Simulation summary

Q: What does r2SCAN meta-GGA give for Ba₃Te₂O₉ in R3̄c?
A: The one-dimensional rms displacement of Ba atoms at 298 K is 0.114 Å, the one-dimensional rms displacement of Te atoms at 298 K is 0.095 Å and the one-dimensional rms displacement of O atoms at 298 K is 0.115 Å.

Q: What does r2SCAN+U shifted to the HSE06 gap give for BiFeSc₂O₆ in R3?
A: The direct absorption onset at α = 1 μm⁻¹ is 3.01 eV, the computed E_onset − E_g is 0.05 eV, the direct absorption onset at α = 10 μm⁻¹ is 3.16 eV, the direct absorption coefficient at 589 nm is 0.00 per μm and the ideal PCE at 0.5 μm absorber thickness (direct transitions only) is 4.5 %.